* CoPdAs4 (P2/m): r²SCAN modulus of rigidity (G) 73.4 GPa, Young's modulus of elasticity 185 GPa, Poisson ratio 0.26, ρ 7.55 g/cm3, bulk modulus of elasticity 128 GPa, universal anisotropy index A^U 1.4
* AgAlSnTe4 (I-4, #82): r2SCAN+rVV10 formation energy -0.30 eV atom⁻¹
* Cs2HgSn3S8 (P2_12_12_1, #19): r2SCAN+rVV10 Cs 5p orbital occupancy per atom 6.0, centre of gravity of the occupied Cs 5p states with respect to the top of the valence band -7.45 eV, Hg 5d orbital occupancy per atom 9.9, centre of gravity of the occupied Hg 5d states with respect to the top of the valence band -5.75 eV, Sn 5s orbital occupancy per atom 1.2, centre of gravity of the occupied Sn 5s states with respect to the top of the valence band -7.99 eV
* Mn4FeRu3Ni4Ga4 (P-43m), +1.5% uniaxial strain along [111]: r²SCAN (remark: doubtful) density of states within about 0.4 eV of the Fermi energy 0.523 states/eV per atom, spin polarization around the Fermi energy 60.51 %, strain-induced change in total energy 2.626 meV per atom
* Y0.25Zr0.75B2 (P6/mmm, #191), randomly substituted solid solution: r²SCAN volume per atom 10.7 Å³/atom
* LiNbO3-type FeScO3 (R3c, #161): r2SCAN+U (remark: without LO-TO splitting) highest-frequency Γ mode without LO–TO splitting 649 cm^-1
* CuInSiS4 (I-4), interstitial H, in the growth that favours it most: r2SCAN with HSE06 band edges formation energy (charge +1, Fermi level at VBM) 0.13 eV, formation energy (charge -1, Fermi level at VBM) 3.90 eV
* Co7Ge2Si2 (P-6m2): PBEsol+DMFT long-time d-shell moment in the paramagnet (maximum over sites) 0.589 μB, largest instantaneous d-shell moment m_inst 1.530 μB
* K2Li14Zr3O14 (Immm): r²SCAN incompressibility 89 GPa
* Ba4P2S (Fd-3m, #227): PBEsol volume per atom 40.6 Å³/atom
* 2H-WS2, tantalum–hydrogen defect pair (Ta_{W}–H_{i}): HSE06 E_b for (Ta_{W}-H_{i})^0 from Ta_{W}^1- + H_{i}^1+ (energy cost of separating the pair) 0.81 eV
* Ba3Si2B6O16 (P-1, #2), evaluated at temperature T = 300 K: r²SCAN κ-weighted median phonon group velocity for transport along the least conductive direction 2.0 km s⁻¹, median lifetime of phonons carrying heat along the worst-conducting direction 11 ps